DFT results

| Crystal | Symmetry | Functional | Result |
|---|---|---|---|
| monoclinic KPbAcO3 | #11 | r2SCAN+rVV10 | conduction-band effective mass along b 0.35 m_e; electron effective mass at 6° from [10−1] 0.46 m_e; electron effective mass at 20° from [101] 0.57 m_e |
| triclinic C16H13NO3S | #2 | r2SCAN+rVV10 | m_e* at 18° from c 6.8 m_e; electron effective mass at 21° from [1−11] 25 m_e; electron effective mass at 17° from [11−1] 39 m_e |
| monoclinic BaTe2 (barium ditelluride) | #12 | r2SCAN+rVV10 | electron mass 4° off the a-axis 0.22 m_e; conduction-band effective mass along b 0.23 m_e; conduction-band effective mass at 4° from the normal to the (001) plane 4.4 m_e |
| rhombohedral K4Y3ScSe8 | #166 | r2SCAN+rVV10 | m_e* (∥ ab) 0.68 m_e; electron effective mass m_e* along the c direction 1.1 m_e |